## Hf6CN (space group P-31c)
DFT (r2SCAN) results
plasma energy: 2.18 eV
√⟨v_F²⟩: 2.14 ×10⁵ m/s
electrical resistivity times electron MFP: 24.0 ×10⁻¹⁶ Ω m²
lowest free-carrier plasma energy: 2.17 eV
ωp,max: 2.19 eV
product of resistivity and electron mean free path along the most favourable axis: 24.0 ×10⁻¹⁶ Ω m²

## Mg7SiN6 (space group Ibam)
DFT (r2SCAN) results
high-frequency dielectric constant: 4.84
ε_ion: 8.11
optical refractive index: 2.20
optical birefringence: 0.026
reflectivity below the band gap: 0.141
optical polarizability: 21.2 Å³ per formula unit

## YNa2KCl6 (space group R3)
DFT (PBEsol) results
a: 7.091 angstrom
unit-cell parameter c: 19.19 angstrom
crystal density: 2.305 g/cc
⟨dNN⟩: 2.698 angstrom

## HgCdSe2 (space group Pmn21)
r2SCAN+rVV10 results
density of states effective mass for electrons: 0.028 m0
conduction band effective density of states Nc at 300 K: 1.2e+17 cm^-3
gap to the next-higher conduction band: 1.52 eV
effective hole mass: 0.80 m0
hole DOS mass mdh: 0.99 m0
effective valence band density of states (300 K): 2.5e+19 cm^-3

## PtMnBaO6 (space group P312), temperature: 600 K
DFT (r2SCAN) results
a-axis lattice thermal conductivity of a single 100 nm grain: 3.2 W/(m K)
κL along b in a single 100 nm grain: 3.2 W/(m K)
lattice thermal conductivity along the c axis within a single 100 nm grain: 1.3 W/(m K)

## L21 AlCo2Nb
PBEsol+DMFT results
maximum PM-phase persistent d-shell moment: 0.548 μB
largest instantaneous d-shell magnetic moment: 1.707 μB

## SnMnO4 (space group I-4m2), temperature: 300 K
r2SCAN+U results
a-axis lattice thermal conductivity of a single 100 nm grain: 11 W/(m K)
κL along b in a single 100 nm grain: 11 W/(m K)
lattice thermal conductivity along the c axis within a single 100 nm grain: 5.7 W/(m K)

## Tb2S3 (space group Pnma), interstitial S
r2SCAN with HSE06 band edges results
remark: further charges may be stable
no-phonon line energy for electron trapping by the defect in charge state +1: 0.71 eV
relaxation energy for electron capture in charge state +1: 0.68 eV
⟨ħω⟩ (e⁻ capture, initial q = +1): 23 meV
lower-bound estimate of the Huang–Rhys parameter S for electron trapping in charge state +1: 29.2
classical CC-diagram barrier to nonradiative electron trapping by a defect of charge +1: 0.00 eV

## GaZnIrCo (space group F-43m)
DFT (r2SCAN) results
first-neighbor distance r(Co–Ga): 2.56 angstrom
first-neighbor distance r(Co–Zn): 2.56 angstrom
first-neighbor distance r(Ir–Zn): 2.56 angstrom

## GaCdPdBa (space group R3m), ε_[0001] = -2%, uniaxial
DFT (r2SCAN) results
mean ε_trans: 0.513 %

## FeLaO4 (space group I41/amd)
r2SCAN+U results
energy above the convex hull: 204 meV per atom
crystal density: 4.76 g/cc

## pentavanadium trisilicide (411) surface (space group I4/mcm)
DFT (r2SCAN) results
surface energy σ: 2.6 J/m²

## Y6SnAs2Te3 (space group C2/m)
r2SCAN+rVV10 results
Y-4d N(EF) per eV per Y atom: 0.55
Sn-5s N(EF) per eV per Sn atom: 0.004
Sn-5p N(EF) per eV per Sn atom: 0.16
As-4s N(EF) per eV per As atom: 0.003
As-4p N(EF) per eV per As atom: 0.056
Te-5s N(EF) per eV per Te atom: 0.003

## YLa2Si2 (space group P4/mbm)
DFT (r2SCAN) results
mean atoms-in-molecules (AIM) charge on La: 1.28 e
mean atoms-in-molecules (AIM) charge on Y: 1.21 e
mean atoms-in-molecules (AIM) charge on Si: -1.88 e

## zinc silicate (space group R-3)
DFT (r2SCAN) results
magnetic moment: 0.0 μB per atom

## AlPbAtO6 (space group P312)
DFT (r2SCAN) results
formation energy from the elements: -1.3 eV per atom